First-principles data

DFT-PBEsol gives a two-dimensional structure of BiSbS3 a calculated band gap E_g of 0.78 eV.